{"compound": "Mg-Pd-In compound Mg6PdIn3", "space_group": "No. 11", "method": "r2SCAN meta-GGA", "cell volume V (Z = 2) [Å³]": 419.8}
{"compound": "Ba-Sr-Mg compound Ba2SrMg", "space_group": "No. 65", "method": "r2SCAN meta-GGA", "unit cell volume (Z = 2) [Å³]": 415.6, "volume per atom [Å³]": 51.94}
{"compound": "Zr-Pt-Al compound ZrPtAl", "space_group": "No. 189", "method": "DFT (PBEsol)", "conventional cell volume (Z = 3) [Å³]": 157.1, "volume per atom [Å³]": 17.46}
{"compound": "hexagonal B2Ti", "method": "PET-OMAD-S (machine-learned potential)", "unit cell volume [Å³]": 25.12, "number of atoms in the cell": 3}
{"compound": "Mo", "space_group": "No. 166", "method": "EAM (force field)", "unit cell volume (hexagonal axes) [Å³]": 46.89, "number of atoms in the cell": 3}
{"compound": "Li4SrP2", "space_group": "R-3m", "method": "PET-OMat-S (machine-learned potential)", "volume of the unit cell (hexagonal axes) [Å³]": 374.5, "number of atoms in the cell": 21, "volume per atom [Å³]": 17.83}
{"compound": "Sr4Zn2SbP3", "space_group": "Cm", "method": "DFT (PBEsol)", "unit-cell volume [Å³]": 520.3, "number of atoms in the cell": 20}
{"compound": "terbium manganese carbide Tb3Mn2C6", "space_group": "No. 176", "method": "r2SCAN meta-GGA", "unit cell volume (22 atoms) [Å³]": 285.1, "volume per atom [Å³]": 12.96}
{"compound": "indium bismuth oxide In2BiO2", "space_group": "No. 69", "method": "MACE-MPA-0 (machine-learned potential)", "volume of the conventional unit cell (Z = 4) [Å³]": 390.1}
{"compound": "TlAsO2", "space_group": "C2/c", "method": "r2SCAN+rVV10", "volume of the conventional unit cell [Å³]": 297.6, "number of atoms in the cell": 16}
{"compound": "Ba-Cu-Zn compound BaCuZn2", "space_group": "No. 63", "method": "DFT (PBEsol)", "unit cell volume [Å³]": 348.9, "number of atoms in the cell": 16}
{"compound": "PdPtSe4", "space_group": "P21/c", "method": "rMS-RPBEl", "conventional cell volume [Å³]": 235.7, "number of formula units Z": 2}